Calculated properties

[DFT (r2SCAN)] tetragonal AuNi3Zn2 in P4/mmm, No. 123: E above hull = 49 meV/atom, cohesive energy E_c = 3.51 eV atom⁻¹, electronic density of states at the Fermi level N(E_F) = 0.40 per eV per atom, γ_band = 5.64 mJ/(mol K²), density = 11.3 g/cm^3, formation enthalpy with spin-orbit coupling = -0.133 eV atom⁻¹
[DFT (r2SCAN)] rhombohedral Al2Au4MgMn in R-3m, No. 166: E above hull = 29 meV/atom, cohesive energy E_c = 3.66 eV atom⁻¹, electronic density of states at the Fermi level N(E_F) = 0.25 per eV per atom, γ_band = 4.72 mJ/(mol K²), density = 11.68 g/cm^3, formation enthalpy with spin-orbit coupling = -0.447 eV atom⁻¹
[DFT (r2SCAN)] monoclinic GaIr2La2 in C2/c, No. 15: E above hull = 0.0 meV/atom, cohesive energy E_c = 5.84 eV atom⁻¹, electronic density of states at the Fermi level N(E_F) = 0.44 per eV per atom, γ_band = 5.15 mJ/(mol K²), density = 10.95 g/cm^3, formation enthalpy with spin-orbit coupling = -0.839 eV atom⁻¹
[DFT (r2SCAN)] HfTi2Te in Pnma: E above hull = 40 meV/atom, cohesive energy E_c = 4.91 eV atom⁻¹, electronic density of states at the Fermi level N(E_F) = 0.80 per eV per atom, γ_band = 7.56 mJ/(mol K²), density = 8.49 g/cm^3, formation enthalpy with spin-orbit coupling = -0.402 eV atom⁻¹
[DFT (r2SCAN)] tetragonal HfMn2Ni9 in P4/mmm, No. 123: E above hull = 33 meV/atom, cohesive energy E_c = 4.83 eV atom⁻¹, electronic density of states at the Fermi level N(E_F) = 0.54 per eV per atom, γ_band = 15.2 mJ/(mol K²), density = 9.66 g/cm^3, formation enthalpy with spin-orbit coupling = -0.270 eV atom⁻¹
[DFT (r2SCAN)] Fe5GaP in P4/mmm: E above hull = 79 meV/atom, cohesive energy E_c = 4.35 eV atom⁻¹, electronic density of states at the Fermi level N(E_F) = 0.52 per eV per atom, γ_band = 8.54 mJ/(mol K²), density = 7.27 g/cm^3
[DFT (r2SCAN)] cubic InSnSr2 in Fm-3m, No. 225: E above hull = 116 meV/atom, cohesive energy E_c = 2.91 eV atom⁻¹, electronic density of states at the Fermi level N(E_F) = 0.64 per eV per atom, γ_band = 6.00 mJ/(mol K²), density = 5.11 g/cm^3, formation enthalpy with spin-orbit coupling = -0.604 eV atom⁻¹
[DFT (r2SCAN)] tetragonal AlCaSr2 in P4mm, No. 99: E above hull = 60 meV/atom, cohesive energy E_c = 2.40 eV atom⁻¹, electronic density of states at the Fermi level N(E_F) = 0.31 per eV per atom, γ_band = 2.96 mJ/(mol K²), density = 2.53 g/cm^3